DFT results

CCoY in P4/mmm by DFT-r2SCAN => ρ × λ (worst axis) 54.2 ×10⁻¹⁶ Ω m²
Mg12Sr in I4/mmm by DFT-r2SCAN => minimum Mg–Mg interatomic distance 2.97 Å, minimum strontium–magnesium bond distance d_min 3.71 Å